Calculated properties

| Formula | Space group | Case | Functional | Result |
|---|---|---|---|---|
| P6$_3$/mmc Zr(10-11)/I-42d CuAlS$_2$(101) | - | - | r2SCAN+rVV10 | closest atomic contact across the interface 2.52 Å; interfacial dipole shift -0.517 eV |
| LaNiIrO$_6$ | P312, #149 | - | r2SCAN+U | VB1–VB2 splitting in the spin channel of the VBM 0.01 eV |
| Fe$_{15}$Rh$_8$B$_6$ | Fm-3m, #225 | (1 1 1) surface plane | r2SCAN meta-GGA | workfunction 4.63 eV |
| Mg$_7$In$_3$ | C2/m, #12 | - | r2SCAN meta-GGA | stiffness matrix element C$_{11}$ 76.3 GPa; stiffness matrix element C$_{12}$ 28.8 GPa; stiffness matrix element C$_{13}$ 31.5 GPa; stiffness matrix element C$_{22}$ 74.9 GPa; stiffness matrix element C$_{23}$ 30.0 GPa; stiffness matrix element C$_{33}$ 74.3 GPa |